DFT results

| Formula | Symmetry | System | Method | Remark | Calculated band gap E$_{g}$ [eV] |
|---|---|---|---|---|---|
| trigonal Ge$_{3}$N$_{4}$ | P31c | - | HSE06 | - | 3.80 |
| CsCoCrCl6 | C2 | - | HSE06 | - | 3.84 |
| monoclinic VLi$_{2}$O$_{2}$F$_{2}$ | Cm | - | HSE06 | - | 2.72 |
| hexagonal Cu$_{6}$HfY$_{2}$ | P6/mmm | - | r2SCAN+D3(BJ)-ATM+SOC | - | 0.00 |
| SrMn6O12 | C2/m | - | HSE06 | - | 1.54 |
| rhombohedral ZnHg$_{4}$SeTe$_{4}$ | R3m | uniaxial strain ∥ [0001]: +1%, transverse dimensions constant | HSE06 | - | 0.00 |
| monoclinic InMn$_{2}$Ag$_{2}$S$_{6}$ | C2/m | - | r2SCAN | - | 0.00 |
| orthorhombic Ta$_{2}$BaSe$_{2}$S$_{2}$ | Pmm2 | - | HSE06 with spin-orbit coupling | - | 0.83 |
| rhombohedral U$_{3}$PbCs$_{3}$Se$_{8}$ | R-3m | - | HSE06 | - | 0.76 |
| orthorhombic SnUTe$_{4}$ | Cmc2$_{1}$ | - | HSE06 | - | 0.91 |
| rhombohedral OsCa$_{3}$LiO$_{6}$ | R-3c | - | r2SCAN | - | 1.47 |
| monoclinic UCe$_{2}$Sr$_{3}$P$_{6}$ | C2/m | - | HSE06 | - | 0.00 |
| cubic NbTa$_{3}$K$_{4}$O$_{12}$ | Im-3m | biaxially strained by -1% in the (111) plane | r2SCAN+rVV10 | - | 2.40 |
| monoclinic Rh$_{6}$CrV$_{3}$ | P2$_{1}$/m | - | r2SCAN | - | 0.00 |
| monoclinic HgSb$_{2}$Se$_{2}$Cl$_{2}$ | C2/m | biaxially strained by +0.8% in the (001) plane | GW (G0W0@PBE) | - | 1.51 |
| Pb5SnS4Se2 | P-3m1 | - | HSE06 | - | 0.62 |
| Bi2SnSe4 | R-3m | - | G0W0 with spin-orbit coupling | - | 0.29 |
| rhombohedral Al$_{4}$BAs$_{5}$ | R3m | in the unit cell of Al$_{4}$BP$_{5}$ | HSE06 | - | 1.50 |
| triclinic C$_{8}$H$_{20}$Br$_{2}$CoO$_{6}$ | P-1 | - | r2SCAN+rVV10 | - | 1.83 |
| monoclinic ReLiNa$_{4}$O$_{6}$ | C2/m | - | HSE06 | - | 3.58 |
| monoclinic PbNiCu$_{2}$O$_{4}$ | P2/m | in the unit cell of Cu$_{2}$NiSnO$_{4}$ | HSE06 | - | 1.15 |
| orthorhombic IrSnSe | Pbca | - | HSE06 | - | 1.22 |
| cubic LiAlF$_{6}$ | Fm-3m | - | HSE06 | doubtful: a missing or small moment may come from starting with too little spin, or none | 0.00 |
| monoclinic C$_{18}$H$_{10}$Cl$_{2}$N$_{2}$ | P2$_{1}$/c | - | HSE06 | - | 2.86 |